{"compound": "Ra2Cd(PO4)(P2O7)", "space_group": "Imm2", "method": "r²SCAN", "μ_0M [T]": 0.046}